Q: What does DFT-HSE06 give for Ar_i migration in zinc blende gallium(III) arsenide (q=0)?
A: The E_mig for diffusion in three dimensions is 1.07 eV.

Q: What does DFT-r2SCAN give for rhombohedral Y-Mg compound Y4Mg in R-3m, No. 166?
A: The cell volume per atom is 31.7 Å³ per atom.

Q: What does DFT-r2SCAN give for a neutral In vacancy in cubic Dy3InN (dysprosium indium nitride) in Pm-3m, No. 221 (In-rich)?
A: The defect formation energy (no ionic relaxation) is 4.79 eV.

Q: What does HSE06 + SOC give for orthorhombic ScInSe3 (scandium indium selenide) in Cmc21, No. 36?
A: The undoped thermopower at 600 K with ∇T along a is -649 uV/K, the undoped thermopower at 900 K with ∇T along a is -432 uV/K, the thermopower S (undoped, b direction, 600 K) is 1214 uV/K, the thermopower S (undoped, b direction, 900 K) is 860 uV/K, the intrinsic Seebeck coefficient along the c axis at 600 K is -912 uV/K and the intrinsic Seebeck coefficient along the c axis at 900 K is -638 uV/K.

Q: What does DFT-r2SCAN give for monoclinic niobium dioxyfluoride (NbO2F) in Cc, No. 9?
A: The NLO coefficient d_powder is 17.6 pm/V, the max. d_SHG (all polarizations parallel) is 35.9 pm/V and the Miller's delta is 0.510 pm/V.

Q: What does DFT-r2SCAN give for monoclinic Li2Pb3PaS6 (lithium lead protactinium sulfide) in C2/m, No. 12?
A: The ΔE_hull is 33 meV per atom, the E_coh per atom is 4.15 eV per atom, the mass per unit volume is 6.10 g/cm³ and the formation energy per atom including spin-orbit coupling is -1.110 eV per atom.

Q: What does DFT-r2SCAN give for Tb2SnS5 in Pbam?
A: The average volume of terbium atoms by Bader partitioning is 15.8 Å3, the average volume of tin atoms by Bader partitioning is 14.6 Å3 and the average volume of sulfur atoms by Bader partitioning is 24.3 Å3.

Q: What does r2SCAN+D3(BJ) give for a sheet of TaFeTe2 in P3m1 (3 layers)?
A: The cleavage energy is 0.44 J/m².

Task: estimate the r2SCAN+rVV10 result for Fr6Po2O in P-3m1.
Answer: average volume of francium atoms by Bader partitioning 43.6 Å3, average volume of polonium atoms by Bader partitioning 64.9 Å3 and average volume of oxygen atoms by Bader partitioning 18.8 Å3

Q: What does DFT-r2SCAN give for monoclinic Ca-Mg-Rh-In compound Ca2MgRh2In3 in Cm, No. 8?
A: The ε2^inter(0.5 eV) is 69, the ε2^inter(0.75 eV) is 46, the ε2^inter(1 eV) is 31, the ε2^inter(1.25 eV) is 25, the ε2^inter(1.5 eV) is 19 and the ε2^inter(2 eV) is 12.

Q: What does DFT-HSE06 give for triclinic BaH2SiP4O14 in P-1, No. 2?
A: The high-frequency dielectric constant is 2.53, the refractive index is 1.59, the optical birefringence is 0.046, the reflectance in the transparent region below the gap is 0.052 and the electronic dipole polarizability is 20.8 Å³ per formula unit.

Q: What does DFT-r2SCAN give for tetragonal SmCr2Si2 (samarium chromium silicide) in I4/mmm, No. 139?
A: The non-4f contribution to the total magnetic moment is 0.00 μB per formula unit.

Task: estimate the phonons at Γ and the response to a field (r2SCAN+rVV10) result for orthorhombic BaIn2Sb4 (barium indium antimonide) in Pnma, No. 62.
Answer: low-frequency dielectric constant used as input to AMSET 33.6 and effective polar optical phonon energy ħω_po 15 meV

Task: estimate the DFT-PBEsol result for spinel MgV2O4 (+3% biaxial strain in the (001) plane, other dimensions held) (remark: not the ground state).
Answer: magnetic moment 0.57 μ_B/atom

Task: estimate the r2SCAN shifted to the HSE06 gap result for orthorhombic antimony(V) oxide (Sb2O5) in Cmcm, No. 63.
Answer: computed onset energy in excess of the band gap Eg 1.30 eV, energy at which direct absorption first reaches 10 per micrometre 4.45 eV, direct absorption coefficient at 589 nm 0.00 per μm and photovoltaic efficiency limit of a 0.5 μm film from direct optical transitions 9.8 %

Task: estimate the DFT-r2SCAN result for K3La(PO4)2 in P21/m.
Answer: ΔE_hull 0.0 meV per atom, E_coh per atom 5.40 eV per atom and mass per unit volume 3.62 g/cm³